Computed values

Task: estimate the r2SCAN+U result for LaCr4Am3O12 (Pm).
Answer: net magnetization 0.90 Bohr magnetons per atom